With r2SCAN meta-GGA, we obtain for TiNbSi$_2$P$_2$ in P4mm an electrons per atom (filled shells, Ti 3d) of 3.0, a band centre from the Fermi level (filled shells, Ti 3d) of -2.14 eV, an electrons per atom (filled shells, Nb 4d) of 4.4, a band centre from the Fermi level (filled shells, Nb 4d) of -3.07 eV, an electrons per atom (filled shells, Si 3p) of 2.8 and an electrons per atom (filled shells, P 3p) of 3.5.
With r2SCAN+rVV10, we obtain for NaGaGeTe$_3$ in Cmcm a colour CIELAB (L*) of 73, a colour CIELAB (a*) of -2, a colour CIELAB (b*) of 2 and a colour CIELAB (C*) of 3.
With r2SCAN meta-GGA, we obtain for TiRu$_2$ in Fd$\bar{3}$m (fixed TiCo$_2$ cell) a lowest optical phonon at the zone centre (negative if imaginary) of -139.9 cm⁻¹.
With r2SCAN meta-GGA, we obtain for Li$_4$CrVTe$_2$O$_{12}$ in P1 an other spins edge below the valence band top of 1.50 eV and an other spins edge above the conduction band bottom of 0.00 eV.
Calculations on Ba$_2$GeSe$_4$ in Ama2 (ε$_{biax}$ = -2.4% in the (001) plane, all other strains zero) with r2SCAN meta-GGA yield a lowest optical phonon at the zone centre (negative if imaginary) of 32.93 cm⁻¹, a mean electronic relative permittivity of 5.476 and a long-wavelength refractive index (mean over directions) of 2.340.
With r2SCAN meta-GGA, we obtain for Ca$_4$RhZn in C2/c a unscreened plasma energy of free electrons of 2.76 eV, a least unscreened plasma energy over polarisations of 2.34 eV, a lowest plasmon of 9.61 eV, a plasmonic quality −ε1/ε2 at 633 nm of 0.88, a sunlight absorbed by an opaque piece of 35 % and a daylight through a 10 nm film of 44 %.
With r2SCAN meta-GGA, we obtain for WO$_3$ in P$\bar{4}$2$_1$m a mean Bader basin volume (W) of 8.9 Å³ and a mean Bader basin volume (O) of 14.9 Å³.
Calculations on the (121) surface of KRhCd$_3$ in Imma with r2SCAN+rVV10 (remark: perhaps lowered by a distortion) yield a surface energy of 0.77 J/m2.
With HSE06 hybrid DFT, we obtain for hexagonal RbMgF3 in P63/mmc an electronic permittivity of 2.06, a refractive index of 1.44, a birefringence of 0.002, a reflectance below the gap of 0.032 and an electronic polarisability of 4.34 Å³ per formula unit.
With r2SCAN+rVV10, we obtain for CsKCd2As2 in P4mm a mean Bader charge (Cs) of 0.67 e, a mean Bader charge (K) of 0.77 e, a mean Bader charge (Cd) of 0.44 e and a mean Bader charge (As) of -1.16 e.
With r2SCAN meta-GGA, we obtain for Mo2NiRh in Pmmn a mean interband ε2 from 800 to 2500 nm of 59.
Calculations on CdSnP$_2$ in P$\bar{4}$m2 (temperature: 300, grain: 20, mass of: Cd, mass: 65.4) with Boltzmann equation in PET-MAD, on a structure that the potential relaxed and DFT didn't, with Cd's mass set to 65.4 yield a mean lattice thermal conductivity at 300 K by the Boltzmann equation in a learned potential, with one element's mass changed of 30.04 W/(m K), a lattice thermal conductivity in its best direction at 300 K by the Boltzmann equation in a learned potential, with one element's mass changed of 30.75 W/(m K), a lattice thermal conductivity in its worst direction at 300 K by the Boltzmann equation in a learned potential, with one element's mass changed of 28.62 W/(m K), a ratio of the best direction's lattice thermal conductivity to the worst's at 300 K by the Boltzmann equation in a learned potential, with one element's mass changed of 1.07, a mean lattice thermal conductivity with one isotope of each element at 300 K by the Boltzmann equation in a learned potential, with one element's mass changed of 32.82 W/(m K) and a mean width of the phonons, as a share of their frequency, at 300 K by the Boltzmann equation in a learned potential, with one element's mass changed of 0.44 %.
Calculations on HfTaS2Te2 in P3m1 with HSE06 hybrid DFT yield a calculated band gap of 0.00 eV.
With r2SCAN meta-GGA, we obtain for CsUO$_3$Br in P2$_1$/m (+3% [010] uniaxial strain, lateral dimensions fixed) a static dielectric constant of 10.4.
Calculations on Sr$_3$La(CN$_2$)$_2$F$_5$ in Cm with r2SCAN meta-GGA yield an elastic constant (C11) of 131 GPa, an elastic constant (C12) of 53.1 GPa, an elastic constant (C13) of 49.8 GPa, an elastic constant (C22) of 139 GPa, an elastic constant (C23) of 75.0 GPa and an elastic constant (C33) of 124 GPa.
Calculations on SrGa$_2$Al$_2$ in I4/mmm with r2SCAN meta-GGA yield a mean Bader charge (Sr) of 1.36 e, a mean Bader charge (Ga) of -1.16 e and a mean Bader charge (Al) of 0.47 e.